First-principles data

MgHg₂ZnSe₄ (I-4) by r2SCAN+rVV10 → cell volume (16 atoms) 422.6 Å³
MgCd3 (P63/mmc) by DFT-LDA → cell volume (8 atoms) 156.1 Å³
Mg2Au3Ag3 (Immm) by r2SCAN+D4 → cell volume (16 atoms) 276.5 Å³
CdHg₆S₇ (R3m) by PBEsol0 → cell volume (hexagonal axes) 1046 Å³, number of formula units Z 3, volume per atom 24.90 Å³
PdIr (R-3m) by DFT (PBEsol) → cell volume (hexagonal axes, 12 atoms) 171.2 Å³
Lu2ScMg9 (P-3m1) by DFT (PBE) → cell volume (Z = 1) 287.8 Å³
Y₂NBi (P4/nmm) by r2SCAN meta-GGA → cell volume (8 atoms) 187.3 Å³
Al₂PAs (P-4m2) by PET-MAD-S 1.6 (machine-learned potential) → cell volume 86.81 Å³, number of formula units Z 1, volume per atom 21.70 Å³
AlInO₃ (R3c) by DFT (PBE) → cell volume (hexagonal axes, Z = 6) 316.4 Å³
Rb₂InBiBrCl₅ (P1) by DFT (PBEsol) → cell volume 349.1 Å³, number of formula units Z 1, volume per atom 34.91 Å³
GdNbO₄ (P2/c) by DFT (PBEsol) → cell volume (12 atoms) 148.4 Å³
CdSnPAs (Cc) by SevenNet-0 (machine-learned potential) → cell volume 441.2 Å³, number of atoms in the cell 16, volume per atom 27.58 Å³
Pb₄Te₃Se (Pm-3m) by DFT (PBE) → cell volume 272.8 Å³, number of formula units Z 1
CuNiP (P4/nmm) by DFT (PBEsol) → cell volume 70.78 Å³, number of formula units Z 2
Ru₄N (Pm-3m) by PET-OMat-S (machine-learned potential) → cell volume 63.55 Å³, number of formula units Z 1
Cd₂SSe (I-42d) by DFT (PBEsol) → cell volume 421.5 Å³, number of formula units Z 4
Al₂BiSbTe₄ (P2/m) by r2SCAN meta-GGA → cell volume 227.3 Å³, number of atoms in the cell 8
PN2F5 (Immm) by PET-MAD-S 1.6+D3(BJ) (machine-learned potential) → cell volume (16 atoms) 228.4 Å³, volume per atom 14.28 Å³
PbSiGe₂ (R3m) by DFT (PBE) → cell volume (hexagonal axes) 335.0 Å³, number of atoms in the cell 12, volume per atom 27.92 Å³
Ga2Al2N3As (Cmm2) by DFT (PBEsol) → cell volume (16 atoms) 214.2 Å³
MgCu₂SbS₄ (I-42m) by DFT (PBEsol) → cell volume 333.5 Å³, number of formula units Z 2, volume per atom 20.84 Å³
KNa₂Pb₃Mg₃In₃Se₁₂ (P2/m) by r2SCAN meta-GGA → cell volume 599.8 Å³, number of atoms in the cell 24
gray As by DFT (PBE) → cell volume (hexagonal axes) 136.0 Å³, number of atoms in the cell 6, volume per atom 22.67 Å³
TlAg₁₆Al₇B₈Se₃₂ (P-4) by r2SCANh → cell volume 1409 Å³, number of atoms in the cell 64
Sr₃BrCl₅ (Amm2) by PET-OMat-S (machine-learned potential) → cell volume 512.1 Å³, number of formula units Z 2
ScHfIrAg (F-43m) by r2SCAN meta-GGA → cell volume (Z = 4) 290.5 Å³
CsMg2GaSe4 (I-42m) by DFT-LDA → cell volume (Z = 2) 439.0 Å³
PbVO₃Cl (Pnma) by vdW-DF-cx → cell volume 374.4 Å³, number of atoms in the cell 24
RuNiZn₂ (P4/mmm) by HSE06 hybrid DFT → cell volume (Z = 1) 50.47 Å³
YScIn (P6₃/mmc) by r2SCAN+rVV10 → cell volume (6 atoms) 153.4 Å³, volume per atom 25.56 Å³
BaCaHf₂O₆ (Pmm2) by DFT (PBEsol) → cell volume (10 atoms) 139.4 Å³
C₃H₃BrN₂O₃ (P2₁/m) by r2SCAN+D3(BJ) → cell volume (Z = 2) 281.9 Å³